Calculations on Sr$_3$Al$_4$Sn$_2$ (space group P-62m, No. 189) with r2SCAN meta-GGA yield a conventional cell volume of 239.3 Å³, a number of formula units Z of 1 and a volume per atom of 26.59 Å³.
With r2SCAN meta-GGA, we obtain for alpha-cristobalite GeO$_2$ a conventional cell volume of 176.3 Å³, a number of atoms in the cell of 12 and a volume per atom of 14.69 Å³.
With r2SCAN meta-GGA, we obtain for NaNbN$_2$ (space group R-3m, No. 166) a conventional cell volume (hexagonal axes, 12 atoms) of 142.9 Å³.
Calculations on OsInO$_4$ (space group P2$_1$/c, No. 14) with r2SCAN meta-GGA yield a conventional cell volume (12 atoms) of 143.4 Å³.
Calculations on WMo$_6$ (space group I4/mmm, No. 139) with EAM (force field) yield a conventional cell volume of 219.8 Å³ and a number of atoms in the cell of 14.
Calculations on KIrS$_2$ (space group R-3m, No. 166) with r2SCAN meta-GGA yield a conventional cell volume (hexagonal axes, Z = 3) of 239.5 Å³.
With optB88-vdW, we obtain for Pt$_5$S$_2$Se$_8$ (space group C2/m, No. 12) a conventional cell volume (30 atoms) of 640.5 Å³ and a volume per atom of 21.35 Å³.
With HSE06 hybrid DFT, we obtain for TlInMnSnI$_6$ (space group R3, No. 146) a conventional cell volume (hexagonal axes) of 1248 Å³ and a number of formula units Z of 3.
Calculations on In$_2$NP (space group R3m, No. 160) with DFT-LDA yield a conventional cell volume (hexagonal axes, 12 atoms) of 237.5 Å³.
Calculations on Ca$_2$FeH$_6$ (space group Fm-3m, No. 225) with r²SCAN+rVV10 yield a conventional cell volume (36 atoms) of 336.2 Å³ and a volume per atom of 9.340 Å³.
Calculations on Cr3MnSn2 (space group P4mm) with N12 yield a conventional cell volume (6 atoms) of 82.82 Å³.
With r²SCAN+rVV10, we obtain for Pb$_2$GeBr$_6$ (space group P-31m, No. 162) a conventional cell volume of 299.5 Å³, a number of formula units Z of 1 and a volume per atom of 33.28 Å³.
With r²SCAN+U, we obtain for NiBaAtO6 (space group C2, monoclinic) a conventional cell volume of 278.1 Å³ and a number of atoms in the cell of 18.
Calculations on Li$_8$Pb$_3$ (space group R-3m, No. 166) with r2SCAN meta-GGA yield a conventional cell volume (hexagonal axes, 33 atoms) of 623.7 Å³.
With PBE+D3(BJ), we obtain for Mg$_2$PBr (space group R3m, No. 160) a conventional cell volume (hexagonal axes) of 317.6 Å³, a number of formula units Z of 3 and a volume per atom of 26.46 Å³.
With GGA-PBEsol, we obtain for Ir3B2 (space group Fdd2) a conventional cell volume of 469.2 Å³ and a number of formula units Z of 8.